MgSn2F6 (space group Pa-3) was studied in r2SCAN meta-GGA, where its volume of the unit cell (36 atoms) equals 646.6 Å³.

ScCoPdSn (space group P4/nmm) was studied in DFT (PBEsol), where its volume of the unit cell (Z = 2) equals 125.9 Å³.

Within SevenNet-0 (machine-learned potential), NiCoSi<sub>2</sub> (space group P2<sub>1</sub>) is found to have a volume of the unit cell of 89.21 Å³ and a number of atoms in the cell of 8.

V<sub>3</sub>O<sub>7</sub> (space group I4/mmm) was studied in r2SCAN+U, where its volume of the unit cell (Z = 6) equals 697.8 Å³.